{"formula": "P3-type NaVS2", "xc": "r²SCAN", "Cv (T = 50 K) [J/(mol K)]": 16.8, "Cv (T = 100 K) [J/(mol K)]": 51.2, "Cv (T = 200 K) [J/(mol K)]": 81.6, "Cv (T = 298 K) [J/(mol K)]": 90.8, "Cv (T = 600 K) [J/(mol K)]": 97.6, "Cv (T = 1000 K) [J/(mol K)]": 98.8}
{"formula": "Li5AlO4", "sg": "Pmmn", "xc": "r²SCAN", "Cv (T = 50 K) [J/(mol K)]": 7, "Cv (T = 100 K) [J/(mol K)]": 41, "Cv (T = 200 K) [J/(mol K)]": 121, "Cv (T = 298 K) [J/(mol K)]": 171, "Cv (T = 600 K) [J/(mol K)]": 225, "Cv (T = 1000 K) [J/(mol K)]": 240}
{"formula": "AgCu2PS4", "sg": "I-42m", "xc": "r²SCAN", "Cv (T = 50 K) [J/(mol K)]": 57.6, "Cv (T = 100 K) [J/(mol K)]": 106.4, "Cv (T = 200 K) [J/(mol K)]": 158.4, "Cv (T = 298 K) [J/(mol K)]": 177.6, "Cv (T = 600 K) [J/(mol K)]": 193.6, "Cv (T = 1000 K) [J/(mol K)]": 197.6}
{"formula": "SrIr2", "sg": "Fd-3m", "xc": "r²SCAN", "Cv (T = 50 K) [J/(mol K)]": 35.7, "Cv (T = 100 K) [J/(mol K)]": 59.7, "Cv (T = 200 K) [J/(mol K)]": 70.5, "Cv (T = 298 K) [J/(mol K)]": 72.9, "Cv (T = 600 K) [J/(mol K)]": 74.4, "Cv (T = 1000 K) [J/(mol K)]": 74.7}
{"formula": "La2Cu2O2TeS", "sg": "P4mm", "xc": "r²SCAN", "Cv (T = 50 K) [J/(mol K)]": 68.0, "Cv (T = 100 K) [J/(mol K)]": 121.6, "Cv (T = 200 K) [J/(mol K)]": 166.4, "Cv (T = 298 K) [J/(mol K)]": 182.4, "Cv (T = 600 K) [J/(mol K)]": 194.4, "Cv (T = 1000 K) [J/(mol K)]": 197.6}
{"formula": "CdZnCo2F8", "sg": "Cmmm", "xc": "r2SCAN+U", "Cv (T = 50 K) [J/(mol K)]": 54, "Cv (T = 100 K) [J/(mol K)]": 133, "Cv (T = 200 K) [J/(mol K)]": 224, "Cv (T = 298 K) [J/(mol K)]": 259, "Cv (T = 600 K) [J/(mol K)]": 288, "Cv (T = 1000 K) [J/(mol K)]": 295}
{"formula": "ZnPtSbO6", "sg": "P-31c", "xc": "r²SCAN", "Cv (T = 50 K) [J/(mol K)]": 27.0, "Cv (T = 100 K) [J/(mol K)]": 67.5, "Cv (T = 200 K) [J/(mol K)]": 130.5, "Cv (T = 298 K) [J/(mol K)]": 167.4, "Cv (T = 600 K) [J/(mol K)]": 207.0, "Cv (T = 1000 K) [J/(mol K)]": 217.8}
{"formula": "K2TlBr3", "sg": "Immm", "xc": "r2SCAN+rVV10", "Cv (T = 50 K) [J/(mol K)]": 95.4, "Cv (T = 100 K) [J/(mol K)]": 131.4, "Cv (T = 200 K) [J/(mol K)]": 144.6, "Cv (T = 298 K) [J/(mol K)]": 147.6, "Cv (T = 600 K) [J/(mol K)]": 148.8, "Cv (T = 1000 K) [J/(mol K)]": 149.4}
{"formula": "CaVOS2", "sg": "C2/m", "xc": "r²SCAN", "Cv (T = 50 K) [J/(mol K)]": 19.5, "Cv (T = 100 K) [J/(mol K)]": 56.5, "Cv (T = 200 K) [J/(mol K)]": 94.5, "Cv (T = 298 K) [J/(mol K)]": 108.5, "Cv (T = 600 K) [J/(mol K)]": 120.0, "Cv (T = 1000 K) [J/(mol K)]": 123.0}
{"formula": "SrMg2BiSb", "sg": "P3m1", "xc": "r2SCAN+rVV10", "Cv (T = 50 K) [J/(mol K)]": 50.0, "Cv (T = 100 K) [J/(mol K)]": 88.5, "Cv (T = 200 K) [J/(mol K)]": 113.0, "Cv (T = 298 K) [J/(mol K)]": 119.0, "Cv (T = 600 K) [J/(mol K)]": 123.5, "Cv (T = 1000 K) [J/(mol K)]": 124.0}
{"formula": "Bi2MnTe4 (manganese bismuth telluride)", "sg": "R-3m", "xc": "r2SCAN+rVV10", "Cv (T = 50 K) [J/(mol K)]": 104.3, "Cv (T = 100 K) [J/(mol K)]": 150.5, "Cv (T = 200 K) [J/(mol K)]": 168.0, "Cv (T = 298 K) [J/(mol K)]": 171.5, "Cv (T = 600 K) [J/(mol K)]": 173.6, "Cv (T = 1000 K) [J/(mol K)]": 174.3}
{"formula": "La2GaAlO6", "sg": "C2/m", "xc": "r²SCAN", "Cv (T = 50 K) [J/(mol K)]": 29, "Cv (T = 100 K) [J/(mol K)]": 80, "Cv (T = 200 K) [J/(mol K)]": 155, "Cv (T = 298 K) [J/(mol K)]": 194, "Cv (T = 600 K) [J/(mol K)]": 233, "Cv (T = 1000 K) [J/(mol K)]": 243}